r²SCAN with HSE06 band edges predicts that a Tm_Hf center in rutile HfO2 (remark: further charges may be stable) has a 0–0 transition energy for electron capture starting from charge state 0 of 5.06 eV, a structural relaxation energy after a defect of charge 0 captures an electron of 1.28 eV, an average phonon energy ⟨ħω⟩ for electron trapping at a defect of charge 0 of 48 meV, a lower-bound Huang-Rhys factor for capture of an electron by the defect with charge 0 of 26.8, a classical barrier for nonradiative electron capture in the 0 charge state of 2.81 eV and a PL peak position for radiative electron capture by the 0 charge state of 3.79 eV. r²SCAN with HSE06 band edges predicts that Al on Zn's site in ZnWO3F2 (space group Cmcm) (remark: further charges may be stable) has a ZPL position for hole capture by a center of charge 0 of 4.48 eV, a Franck–Condon relaxation energy on hole trapping by the 0 charge state of 0.83 eV, an average phonon energy for hole capture in charge state 0 of 92 meV, a classical barrier for nonradiative hole capture in charge state 0 of 4.04 eV, a luminescence band maximum for radiative capture of a hole by the defect with charge 0 of 3.65 eV and a full width at half maximum of the emission band at 300 K for hole capture at charge 0 of 0.67 eV. r²SCAN with HSE06 band edges gives interstitial H in InVO4 (space group Cmcm) a ZPL position for hole capture by a center of charge 0 of 3.32 eV, a Franck–Condon relaxation energy on hole trapping by the 0 charge state of 0.96 eV, an average phonon energy for hole capture in charge state 0 of 80 meV, a Huang–Rhys factor S (lower bound, hole capture, q = 0) of 12.0, a classical barrier for nonradiative hole capture in charge state 0 of 1.45 eV and a luminescence band maximum for radiative capture of a hole by the defect with charge 0 of 2.36 eV. r²SCAN with HSE06 band edges predicts that a V_O center in orthorhombic Y2W3O12 (site 8d at 0.24 0.18 0.48) has a ZPL position for hole capture by a center of charge 0 of 3.46 eV, a Franck–Condon relaxation energy on hole trapping by the 0 charge state of 1.36 eV, a luminescence band maximum for radiative capture of a hole by the defect with charge 0 of 2.10 eV and a full width at half maximum of the emission band at 300 K for hole capture at charge 0 of 0.69 eV. r²SCAN+rVV10 with HSE06 band edges predicts that interstitial N in 2H-MoS2 (space group P63/mmc) has a 0–0 transition energy for electron capture starting from charge state 0 of 0.81 eV, a structural relaxation energy after a defect of charge 0 captures an electron of 0.10 eV, an average phonon energy ⟨ħω⟩ for electron trapping at a defect of charge 0 of 30 meV, a lower-bound Huang-Rhys factor for capture of an electron by the defect with charge 0 of 3.4, a classical barrier for nonradiative electron capture in the 0 charge state of 1.24 eV and a PL peak position for radiative electron capture by the 0 charge state of 0.71 eV. HSE06 predicts that a Se_As center in α-As2Se3 (site 4e at 0.37 0.2 0.76) has a 0–0 transition energy for electron capture starting from charge state 0 of 1.06 eV, a structural relaxation energy after a defect of charge 0 captures an electron of 0.55 eV, an average phonon energy ⟨ħω⟩ for electron trapping at a defect of charge 0 of 20 meV, a lower-bound Huang-Rhys factor for capture of an electron by the defect with charge 0 of 28.0, a classical barrier for nonradiative electron capture in the 0 charge state of 0.12 eV and a PL peak position for radiative electron capture by the 0 charge state of 0.52 eV. HSE06 predicts that a Na_In center in ZnInGaO4 (space group R3m, No. 160) (remark: further charges may be stable) has a 0–0 transition energy for electron capture starting from charge state -1 of 2.12 eV, a structural relaxation energy after a defect of charge -1 captures an electron of 1.08 eV, an average phonon energy ⟨ħω⟩ for electron trapping at a defect of charge -1 of 44 meV, a lower-bound Huang-Rhys factor for capture of an electron by the defect with charge -1 of 24.3, a classical barrier for nonradiative electron capture in the -1 charge state of 0.25 eV and a PL peak position for radiative electron capture by the -1 charge state of 1.04 eV. r²SCAN+rVV10 with HSE06 band edges predicts that a V_As center in In3AlAs4 (space group P-43m, No. 215) (remark: further charges may be stable) has a ZPL position for hole capture by a center of charge -1 of 0.76 eV, a Franck–Condon relaxation energy on hole trapping by the -1 charge state of 0.38 eV, an average phonon energy for hole capture in charge state -1 of 12 meV, a Huang–Rhys factor S (lower bound, hole capture, q = -1) of 30.8, a classical barrier for nonradiative hole capture in charge state -1 of 0.10 eV and a luminescence band maximum for radiative capture of a hole by the defect with charge -1 of 0.38 eV. r²SCAN with HSE06 band edges gives a F_O center in RbNdMo2O8 (space group Pbcn, No. 60) (site 8d at 0.23 0.41 0.68) a ZPL position for hole capture by a center of charge 0 of 3.89 eV, a Franck–Condon relaxation energy on hole trapping by the 0 charge state of 1.09 eV, an average phonon energy for hole capture in charge state 0 of 75 meV, a Huang–Rhys factor S (lower bound, hole capture, q = 0) of 14.5, a classical barrier for nonradiative hole capture in charge state 0 of 1.78 eV and a luminescence band maximum for radiative capture of a hole by the defect with charge 0 of 2.79 eV. r²SCAN with HSE06 band edges gives an Y_i center in tetragonal YOF a ZPL position for hole capture by a center of charge +2 of 3.68 eV, a Franck–Condon relaxation energy on hole trapping by the +2 charge state of 0.94 eV, an average phonon energy for hole capture in charge state +2 of 60 meV, a Huang–Rhys factor S (lower bound, hole capture, q = +2) of 15.7, a classical barrier for nonradiative hole capture in charge state +2 of 1.98 eV and a luminescence band maximum for radiative capture of a hole by the defect with charge +2 of 2.74 eV. r²SCAN with HSE06 band edges predicts that a S_N center in BeCN2 (space group I-42d, No. 122) has a 0–0 transition energy for electron capture starting from charge state 0 of 3.38 eV, a structural relaxation energy after a defect of charge 0 captures an electron of 2.90 eV, an average phonon energy ⟨ħω⟩ for electron trapping at a defect of charge 0 of 53 meV, a lower-bound Huang-Rhys factor for capture of an electron by the defect with charge 0 of 54.4 and a classical barrier for nonradiative electron capture in the 0 charge state of 0.02 eV. r²SCAN with HSE06 band edges predicts that a Na_Zr center in ferroelectric orthorhombic ZrO2 (remark: further charges may be stable) has a 0–0 transition energy for electron capture starting from charge state -1 of 3.95 eV. r²SCAN with HSE06 band edges predicts that interstitial Mg in beta-MgMoO4 (space group C2/m) (remark: further charges may be stable) has a ZPL position for hole capture by a center of charge +1 of 3.25 eV. r²SCAN with HSE06 band edges predicts that a Co_Ge center in Ca2Ge3O8 (space group C2/m, No. 12) (site 2a at 0 0 0) has a ZPL position for hole capture by a center of charge -1 of 2.57 eV, a Franck–Condon relaxation energy on hole trapping by the -1 charge state of 0.73 eV, an average phonon energy for hole capture in charge state -1 of 71 meV, a Huang–Rhys factor S (lower bound, hole capture, q = -1) of 10.2, a classical barrier for nonradiative hole capture in charge state -1 of 1.17 eV and a luminescence band maximum for radiative capture of a hole by the defect with charge -1 of 1.85 eV. r²SCAN with HSE06 band edges predicts that a V_Te center in BaSrAg2Te2F2 (space group P4mm, No. 99) (site 1a at 0 0 0.81) (remark: further charges may be stable) has a 0–0 transition energy for electron capture starting from charge state +2 of 1.68 eV, a structural relaxation energy after a defect of charge +2 captures an electron of 1.07 eV, an average phonon energy ⟨ħω⟩ for electron trapping at a defect of charge +2 of 6 meV, a lower-bound Huang-Rhys factor for capture of an electron by the defect with charge +2 of 170.4, a classical barrier for nonradiative electron capture in the +2 charge state of 0.09 eV and a PL peak position for radiative electron capture by the +2 charge state of 0.62 eV. r²SCAN with HSE06 band edges gives a Sr_In center in Sr2InTaO6 (space group C2/m, No. 12) a 0–0 transition energy for electron capture starting from charge state 0 of 4.62 eV, a structural relaxation energy after a defect of charge 0 captures an electron of 1.50 eV, an average phonon energy ⟨ħω⟩ for electron trapping at a defect of charge 0 of 53 meV, a lower-bound Huang-Rhys factor for capture of an electron by the defect with charge 0 of 28.2, a classical barrier for nonradiative electron capture in the 0 charge state of 1.62 eV and a PL peak position for radiative electron capture by the 0 charge state of 3.12 eV. r²SCAN with HSE06 band edges predicts that N on O's site in beta-Li3PO4 (space group Pmn21) (site 4b at 0.21 0.69 0.4) has a 0–0 transition energy for electron capture starting from charge state 0 of 4.51 eV, a structural relaxation energy after a defect of charge 0 captures an electron of 1.43 eV, an average phonon energy ⟨ħω⟩ for electron trapping at a defect of charge 0 of 94 meV, a lower-bound Huang-Rhys factor for capture of an electron by the defect with charge 0 of 15.2, a classical barrier for nonradiative electron capture in the 0 charge state of 1.66 eV and a PL peak position for radiative electron capture by the 0 charge state of 3.08 eV. r²SCAN with HSE06 band edges gives a V_B center in Sr6ScAl(BO3)6 (space group R-3, No. 148) a 0–0 transition energy for electron capture starting from charge state -2 of 3.61 eV, a structural relaxation energy after a defect of charge -2 captures an electron of 1.39 eV, an average phonon energy ⟨ħω⟩ for electron trapping at a defect of charge -2 of 53 meV, a lower-bound Huang-Rhys factor for capture of an electron by the defect with charge -2 of 26.1, a classical barrier for nonradiative electron capture in the -2 charge state of 0.88 eV and a PL peak position for radiative electron capture by the -2 charge state of 2.21 eV. HSE06 gives a B_Si center in beta-Si3N4 a 0–0 transition energy for electron capture starting from charge state 0 of 4.93 eV, a structural relaxation energy after a defect of charge 0 captures an electron of 0.89 eV, an average phonon energy ⟨ħω⟩ for electron trapping at a defect of charge 0 of 93 meV, a lower-bound Huang-Rhys factor for capture of an electron by the defect with charge 0 of 9.6, a classical barrier for nonradiative electron capture in the 0 charge state of 4.55 eV and a PL peak position for radiative electron capture by the 0 charge state of 4.04 eV. r²SCAN+rVV10 with HSE06 band edges gives Mg vacancy in Mg2Sn2As3P (space group C2) a ZPL position for hole capture by a center of charge -1 of 0.81 eV, a Franck–Condon relaxation energy on hole trapping by the -1 charge state of 0.25 eV, a luminescence band maximum for radiative capture of a hole by the defect with charge -1 of 0.56 eV and a full width at half maximum of the emission band at 300 K for hole capture at charge -1 of 0.27 eV. r²SCAN with HSE06 band edges gives a P_Si center in GeSi2O6 (space group C2/c, No. 15) a ZPL position for hole capture by a center of charge -1 of 4.91 eV, a Franck–Condon relaxation energy on hole trapping by the -1 charge state of 1.62 eV, an average phonon energy for hole capture in charge state -1 of 65 meV, a classical barrier for nonradiative hole capture in charge state -1 of 1.66 eV, a luminescence band maximum for radiative capture of a hole by the defect with charge -1 of 3.29 eV and a full width at half maximum of the emission band at 300 K for hole capture at charge -1 of 0.83 eV. r²SCAN with HSE06 band edges gives a Mo_Nb center in Nb2O5 (space group P1, No. 1) (site 1a at 0.71 0.47 0.0) (remark: further charges may be stable) a ZPL position for hole capture by a center of charge 0 of 2.74 eV, a Franck–Condon relaxation energy on hole trapping by the 0 charge state of 0.74 eV, an average phonon energy for hole capture in charge state 0 of 93 meV, a luminescence band maximum for radiative capture of a hole by the defect with charge 0 of 2.00 eV and a full width at half maximum of the emission band at 300 K for hole capture at charge 0 of 0.64 eV. r²SCAN with HSE06 band edges predicts that a V_S center in spinel Y2MgS4 (space group Fd-3m, No. 227) (remark: further charges may be stable) has a ZPL position for hole capture by a center of charge +1 of 2.20 eV, a Franck–Condon relaxation energy on hole trapping by the +1 charge state of 0.88 eV, an average phonon energy for hole capture in charge state +1 of 26 meV, a Huang–Rhys factor S (lower bound, hole capture, q = +1) of 34.1, a classical barrier for nonradiative hole capture in charge state +1 of 0.50 eV and a luminescence band maximum for radiative capture of a hole by the defect with charge +1 of 1.32 eV. r²SCAN with HSE06 band edges gives a N_O center in Mg6ZrO8 (space group Fm-3m, No. 225) (site 8c at 0.25 0.25 0.25) (remark: The perfect crystal gains by a distortion that a defect or a carrier set off in another calculation, so it is probably unstable at 0 K, and these numbers are for the undistorted form) a 0–0 transition energy for electron capture starting from charge state 0 of 3.99 eV, a structural relaxation energy after a defect of charge 0 captures an electron of 1.41 eV, an average phonon energy ⟨ħω⟩ for electron trapping at a defect of charge 0 of 65 meV, a lower-bound Huang-Rhys factor for capture of an electron by the defect with charge 0 of 21.6 and a PL peak position for radiative electron capture by the 0 charge state of 2.58 eV.